First-principles data

Task: estimate the r2SCAN+rVV10 result for C10H8CuN2O6PV (P-1).
Answer: V quadrupolar coupling constant CQ (absolute value) 5.18 MHz, frequency of the uppermost V NQR line 1.10 MHz, principal component of the electric field gradient at the phosphorus site -3.72 ×10²¹ V/m² and (Vxx − Vyy)/Vzz at the P site 0.62